| Crystal | Symmetry | System | Method | Remark | Result |
|---|---|---|---|---|---|
| trigonal CaTiTeO$_6$ | P312, #149 | self-localized hole | DFT (r2SCAN) | - | polaron binding energy 0.71 eV; E$_t$ − E$_v$ 1.94 eV; lattice distortion energy 1.23 eV; migration barrier 0.25 eV |
| ZnBe3Te4 | P-43m | self-trapped hole | DFT (r2SCAN) | no self-trapped carrier was found | polaron binding energy 0.00 eV |